## C$_{3}$Nb$_{3}$Sc in P1, no. 1
r2SCAN meta-GGA results
unit cell volume (21 atoms): 275.5 Å³
volume per atom: 13.12 Å³

## C$_{3}$H$_{3}$S$_{2}$I in P$\bar{1}$, no. 2
r²SCAN+D4 results
unit cell volume (Z = 2): 317.5 Å³
volume per atom: 17.64 Å³

## BaBi$_{2}$LaS$_{6}$ in P2$_{1}$/c, no. 14
r²SCAN+rVV10 results
unit cell volume: 1023 Å³
number of formula units Z: 4

## Ba$_{2}$CdF$_{6}$ in Immm, no. 71
SevenNet-0 (machine-learned potential) results
unit cell volume (18 atoms): 329.0 Å³
volume per atom: 18.28 Å³